Calculated properties

r2SCAN run on Ba3 Na1 O20 Si6 Sm3 [Ama2, No. 40] (remark: 4f levels left out) finished: energy above hull = 0.0 meV/atom, density = 4.62 g/cm³